Computed values

Task: estimate the r²SCAN+D3(BJ) result for ordered ReS1.25Se0.75 (space group P3m1, #156).
Answer: unit cell volume (12 atoms) 227.5 Å³